Simulation summary

DFT (r2SCAN) gives the calcium copper phosphide Ca4Cu5P6 (No. 63) a formation energy per atom of -0.79 eV per atom.

PBEsol+D3 predicts that the beryllium mercury zinc selenide BeHgZnSe3 (No. 44) has a formation energy per atom of -0.50 eV per atom.

r²SCAN+rVV10 predicts that Br2 Cl12 Sr7 (No. 174) has a formation energy per atom of -2.84 eV per atom.

DFT (r2SCAN) gives intermetallic PaIr3 (No. 221) a formation energy per atom of -0.89 eV per atom.

hybrid DFT (HSE06) predicts that intermetallic GaZn5 (No. 187) (remark: doubtful: it includes the strain energy of another functional's geometry) has a formation energy per atom of 0.04 eV per atom.

DFT (r2SCAN) predicts that the indium aluminum nitride In3Al2N5 (No. 4) has a formation energy per atom of -0.69 eV per atom.

PET-OMat-S (machine-learned potential) gives Hf1 Nb3 Pd3 Ti3 Zr2 (No. 35) a formation energy per atom of -0.33 eV per atom.

DFT (r2SCAN) gives the sodium lithium tungsten oxide Na3LiWO5 (No. 2) a formation energy per atom of -2.23 eV per atom.

r²SCAN+U+rVV10 predicts that KCuMnCl6 (C2) has a formation energy per atom of -1.30 eV per atom.

optB88-vdW predicts that intermetallic HfAu (No. 129) has a formation energy per atom of -0.57 eV per atom.

DFT (r2SCAN) predicts that CaPtSn (Pnma) has a formation energy per atom of -1.00 eV per atom.

r²SCAN+D3(BJ)+SOC gives Al2 As2 Ga1 In1 Sb2 (No. 6) a formation energy per atom of -0.33 eV per atom.